1. LaPdGa intermetallic (space group P-6m2): DFT-PBEsol cell volume per atom 22.1 Å³ per atom
2. Cu2BeSiTe4 (space group I-42m), at 600 K: r²SCAN+rVV10 a-axis κ$_{ph}$ within one 100 nm crystallite 3.9 W/m-K, single-grain lattice thermal conductivity κ$_l$ (b axis, 100 nm grain) 3.9 W/m-K, c-axis lattice thermal conductivity of a single 100 nm grain 2.7 W/m-K